formula  space group  method  real permittivity ε′ at 633 nm  optical dielectric constant (imaginary part, 633 nm)
tetragonal Sr2RhPt3In4  P-4m2  r2SCAN  -9.1  15